When six-layer hexagonal BaO3Ru (0001) is calculated with DFT-r2SCAN, the E_vac − E_F is 4.02 eV. When SSb4Sc5 (100) in I4/mmm, tetragonal (d_slab = 4.0 Å) is calculated with DFT-PBEsol, the E_vac − E_F is 3.95 eV. We ran DFT-r2SCAN on BiO7Ti8 (130) in Cmmm, orthorhombic (top layer Bi, then O) and found that its E_vac − E_F is 3.96 eV. We ran DFT-r2SCAN on the (10-10) surface of NbAu2 in P6/mmm (12.0 Å film) and found that its E_vac − E_F is 5.32 eV. We ran DFT-r2SCAN on HT-GePtTi (010) (d_slab = 5.8 Å) and found that its E_vac − E_F is 4.55 eV. When CoMnP (001) in Pnma, orthorhombic (top layer Mn, then P) is calculated with DFT-r2SCAN, the E_vac − E_F is 4.29 eV. When Hf2InNb (100) in P4/mmm, tetragonal (top layer half a layer of Hf, then NbIn) is calculated with DFT-r2SCAN, the E_vac − E_F is 3.39 eV. We ran DFT-r2SCAN on half-Heusler BiMgNi (111) in F-43m, cubic (top layer Mg, then Ni) and found that its E_vac − E_F is 3.07 eV. When the (02-21) surface of Pt2BeGa2 in P-3m1 is calculated with DFT-PBEsol, the E_vac − E_F is 4.55 eV. When Co2FePt (110) in P4mm, tetragonal (d_slab = 7.4 Å) is calculated with optB86b-vdW, the E_vac − E_F is 5.09 eV. We ran DFT-r2SCAN on Al9Ni2Sr (11-20) in P6/mmm, hexagonal (top layer 2 Al, then 2 Al and SrNi2Al3) and found that its E_vac − E_F is 4.73 eV. When BiGaGe2 (110) in I-42d, tetragonal (d_slab = 10.6 Å) is calculated with DFT-HSE06, the E_vac − E_F is 4.24 eV. We ran DFT-r2SCAN on NiS4V2 (100) in C2/m, monoclinic (top layer S, then S and V) and found that its E_vac − E_F is 6.05 eV. We ran DFT-r2SCAN on the (10-10) surface of Sc3CoIn in P63/mmc (11.8 Å film) and found that its E_vac − E_F is 3.37 eV. When B6Co21Mn2 (111) in Fm-3m, cubic (top layer Co, then 7 Co) is calculated with DFT-r2SCAN, the E_vac − E_F is 4.80 eV. When Co3FeS4 (111) in P-43m, cubic (top layer 3 Co, then 4 S) is calculated with DFT-r2SCAN, the E_vac − E_F is 5.29 eV. When the (101) surface of Sr2Nb5O9 in P4/mmm (ending in half a plane of O over Nb2O2, 2 O and SrNbO) is calculated with DFT-r2SCAN, the E_vac − E_F is 3.08 eV. When the (001) surface of Ca3Ag4Ge4 in Immm (ending in CaGe2 over Ca) is calculated with DFT-r2SCAN, the E_vac − E_F is 3.90 eV. When double perovskite Ba2LiO6Os (111) (top layer half a layer of Li, then BaO3) is calculated with DFT-r2SCAN, the E_vac − E_F is 3.26 eV. When SeTl (311) in Fm-3m, cubic is calculated with r²SCAN+rVV10, the E_vac − E_F is 4.65 eV. We ran DFT-r2SCAN on La2LiMg3 (10-17) in R-3m, rhombohedral and found that its E_vac − E_F is 3.06 eV. We ran r²SCAN+rVV10 on the (111) surface of LiMg3IrPtGa2 in P-4m2 and found that its E_vac − E_F is 3.58 eV. When Cu2Ge2La (101) in I4/mmm, tetragonal (top layer half a layer of La, then Cu) is calculated with DFT-r2SCAN, the E_vac − E_F is 2.88 eV. We ran DFT-r2SCAN on BiCGaY4 (010) in Cmcm, orthorhombic (top layer Y, then Y and Bi) and found that its E_vac − E_F is 2.93 eV. When B2CoMo2 (100) in Immm, orthorhombic (d_slab = 9.4 Å) is calculated with DFT (LDA), the E_vac − E_F is 4.47 eV. We ran DFT-r2SCAN on Mn2Tm (10-11) in P6_3/mmc, hexagonal (top layer Mn, then Mn and TmMn) and found that its E_vac − E_F is 3.50 eV. We ran HSE12 on the (101) surface of MgV2Rh3 in P4/mmm (10.9 Å film) and found that its E_vac − E_F is 4.07 eV. We ran DFT-r2SCAN on B2BeSi (101) in I4_1/amd, tetragonal and found that its E_vac − E_F is 4.33 eV. We ran DFT-r2SCAN on Ba2O (100) in P4/nmm, tetragonal and found that its E_vac − E_F is 2.09 eV. When N6Sr3W2 (001) in I4/mmm, tetragonal (top layer N, then Sr) is calculated with DFT-r2SCAN, the E_vac − E_F is 2.15 eV. When the (100) surface of Sc5Co4Ni in P4/mmm (ending in Co4Ni over 5 Sc) is calculated with DFT-r2SCAN, the E_vac − E_F is 4.10 eV. When the (111) surface of MgZrPt2 in Fm-3m (ending in Mg over Pt) is calculated with DFT-r2SCAN, the E_vac − E_F is 3.40 eV.